[r2SCAN+rVV10 and r2SCAN] Ga2TeSe2 (Cc, no. 9): frequency of the most intense IR-active phonon = 225 cm^-1, IIR of the strongest band = 142 km/mol, combined IR intensity of all vibrational modes = 934 km/mol, highest longitudinal-optic (LO) polar mode frequency = 290 cm^-1
[r2SCAN] CuAg2PO4 (P1, no. 1): frequency of the most intense IR-active phonon = 1035 cm^-1, IIR of the strongest band = 1069 km/mol, combined IR intensity of all vibrational modes = 4208 km/mol, highest longitudinal-optic (LO) polar mode frequency = 1096 cm^-1
[r2SCAN+U and HSE06] MnSrSeO6 (P312, no. 149): frequency of the most intense IR-active phonon = 495 cm^-1, IIR of the strongest band = 3007 km/mol, combined IR intensity of all vibrational modes = 6337 km/mol, highest longitudinal-optic (LO) polar mode frequency = 746 cm^-1
[r2SCAN+rVV10 and r2SCAN] Bi2SrO4 (R-3m, no. 166): frequency of the most intense IR-active phonon = 345 cm^-1, IIR of the strongest band = 2151 km/mol, combined IR intensity of all vibrational modes = 4519 km/mol, highest longitudinal-optic (LO) polar mode frequency = 696 cm^-1
[r2SCAN] alpha-AlKH4: frequency of the most intense IR-active phonon = 697 cm^-1, IIR of the strongest band = 913 km/mol, combined IR intensity of all vibrational modes = 5115 km/mol, highest longitudinal-optic (LO) polar mode frequency = 1849 cm^-1
[r2SCAN+rVV10 and r2SCAN] LiSnN3H6 (P21/c, no. 14): frequency of the most intense IR-active phonon = 469 cm^-1, IIR of the strongest band = 428 km/mol, combined IR intensity of all vibrational modes = 2642 km/mol, highest longitudinal-optic (LO) polar mode frequency = 3559 cm^-1
[r2SCAN] HgAg2SiS4 (Pmn21, no. 31): frequency of the most intense IR-active phonon = 474 cm^-1, IIR of the strongest band = 730 km/mol, combined IR intensity of all vibrational modes = 2723 km/mol, highest longitudinal-optic (LO) polar mode frequency = 534 cm^-1
[r2SCAN+U and HSE06] VMgO3 (Pnma, no. 62): frequency of the most intense IR-active phonon = 237 cm^-1, IIR of the strongest band = 1477 km/mol, combined IR intensity of all vibrational modes = 8380 km/mol, highest longitudinal-optic (LO) polar mode frequency = 867 cm^-1
[r2SCAN] Be2CaN2 (I4/mcm, no. 140): frequency of the most intense IR-active phonon = 969 cm^-1, IIR of the strongest band = 3341 km/mol, combined IR intensity of all vibrational modes = 5306 km/mol, highest longitudinal-optic (LO) polar mode frequency = 1152 cm^-1
[r2SCAN+rVV10 and r2SCAN] InAsSe3 (Cmc21, no. 36): frequency of the most intense IR-active phonon = 99 cm^-1, IIR of the strongest band = 415 km/mol, combined IR intensity of all vibrational modes = 1962 km/mol, highest longitudinal-optic (LO) polar mode frequency = 253 cm^-1
[r2SCAN+rVV10 and r2SCAN] BeHg3Te4 (I-42m, no. 121): frequency of the most intense IR-active phonon = 408 cm^-1, IIR of the strongest band = 606 km/mol, combined IR intensity of all vibrational modes = 1618 km/mol, highest longitudinal-optic (LO) polar mode frequency = 428 cm^-1
[r2SCAN] AlAgP2S6 (Fdd2, no. 43): frequency of the most intense IR-active phonon = 568 cm^-1, IIR of the strongest band = 396 km/mol, combined IR intensity of all vibrational modes = 3537 km/mol, highest longitudinal-optic (LO) polar mode frequency = 614 cm^-1
[r2SCAN+rVV10 and r2SCAN] ZnBeTe2 (Pmc21): frequency of the most intense IR-active phonon = 404 cm^-1, IIR of the strongest band = 295 km/mol, combined IR intensity of all vibrational modes = 1009 km/mol, highest longitudinal-optic (LO) polar mode frequency = 485 cm^-1
[r2SCAN] WSb2O6 (P-1): frequency of the most intense IR-active phonon = 370 cm^-1, IIR of the strongest band = 1331 km/mol, combined IR intensity of all vibrational modes = 13621 km/mol, highest longitudinal-optic (LO) polar mode frequency = 950 cm^-1
[r2SCAN] Ga7InO12 (P-1, no. 2): frequency of the most intense IR-active phonon = 566 cm^-1, IIR of the strongest band = 2537 km/mol, combined IR intensity of all vibrational modes = 12736 km/mol, highest longitudinal-optic (LO) polar mode frequency = 786 cm^-1
[r2SCAN+U and HSE06] trirutile CoSb2O6: frequency of the most intense IR-active phonon = 654 cm^-1, IIR of the strongest band = 1927 km/mol, combined IR intensity of all vibrational modes = 6373 km/mol, highest longitudinal-optic (LO) polar mode frequency = 789 cm^-1
[r2SCAN+rVV10 and r2SCAN] BaAg2HfS4 (I222): frequency of the most intense IR-active phonon = 340 cm^-1, IIR of the strongest band = 424 km/mol, combined IR intensity of all vibrational modes = 2219 km/mol, highest longitudinal-optic (LO) polar mode frequency = 377 cm^-1
[r2SCAN] TaGa2SbO8 (Cmmm, no. 65): frequency of the most intense IR-active phonon = 381 cm^-1, IIR of the strongest band = 3641 km/mol, combined IR intensity of all vibrational modes = 12098 km/mol, highest longitudinal-optic (LO) polar mode frequency = 795 cm^-1